First-principles data

[r2SCAN and HSE06] double perovskite OsLa2LiO6: highest LO frequency of the IR-active modes = 684 cm-1
[PBEsol+U] PdAs2O6 (P-31m): highest LO frequency of the IR-active modes = 708 cm-1
[r2SCAN and r2SCAN+rVV10] ZnSb2 (P21/c): highest LO frequency of the IR-active modes = 222 cm-1
[r2SCAN] zinc-blende ZnS (F-43m): highest LO frequency of the IR-active modes = 342 cm-1; vs experiment: zone-centre LO phonon 43.2 meV (zincblende, single crystal, 300 K, inelastic neutron scattering)
[r2SCAN] spinel MgLu2S4: highest LO frequency of the IR-active modes = 369 cm-1
[PBEsol+U] NbK2Cl6 (P4/mnc) (remark: has imaginary modes): highest LO frequency of the IR-active modes = 356 cm-1
[r2SCAN+rVV10 and PBEsol+U] trigonal Ga2FeS4: highest LO frequency of the IR-active modes = 421 cm-1
[r2SCAN] Mg2SeS (P3m1): highest LO frequency of the IR-active modes = 396 cm-1
[r2SCAN] AlScY2O6 (P21/c): highest LO frequency of the IR-active modes = 721 cm-1
[r2SCAN and PBEsol+U] AgAuCr2Se4 (P-6m2): highest LO frequency of the IR-active modes = 309 cm-1
[r2SCAN] SnNa2F6 (P42/mnm): highest LO frequency of the IR-active modes = 605 cm-1
[r2SCAN and PBEsol+U] Cu7LaO12 (Im-3): highest LO frequency of the IR-active modes = 609 cm-1
[r2SCAN and r2SCAN+rVV10] Al2ZnTe3Se (P1): highest LO frequency of the IR-active modes = 361 cm-1
[PBEsol+U] RhF4 (Fdd2): highest LO frequency of the IR-active modes = 703 cm-1
[r2SCAN] Cs2B12H12 (Fm-3): highest LO frequency of the IR-active modes = 2570 cm-1
[r2SCAN] W2GaLiO8 (P2/c): highest LO frequency of the IR-active modes = 989 cm-1
[r2SCAN and r2SCAN+rVV10] ordered ZnTe0.8S0.2 (Imm2): highest LO frequency of the IR-active modes = 313 cm-1
[r2SCAN] GaNi2Ti2Sb (I-42d): highest LO frequency of the IR-active modes = 314 cm-1
[r2SCAN+rVV10 and HSE06] MnRb2S2 (Ibam): highest LO frequency of the IR-active modes = 319 cm-1
[r2SCAN and r2SCAN+rVV10] KCu2TaSe4 (Ama2): highest LO frequency of the IR-active modes = 297 cm-1
[r2SCAN and r2SCAN+rVV10] ordered CdSe0.8S0.2 (P3m1): highest LO frequency of the IR-active modes = 290 cm-1
[r2SCAN] Ca3BCNCl2 (Pnma): highest LO frequency of the IR-active modes = 1626 cm-1
[r2SCAN] MgLa2O4 (I4/mmm): highest LO frequency of the IR-active modes = 743 cm-1
[r2SCAN and HSE06] MnRb3H5 (I4/mcm): highest LO frequency of the IR-active modes = 1415 cm-1
[r2SCAN and r2SCAN+rVV10] BaSrMgAs2 (Cmc21): highest LO frequency of the IR-active modes = 287 cm-1
[r2SCAN and r2SCAN+rVV10] VK3S4 (Pnma): highest LO frequency of the IR-active modes = 517 cm-1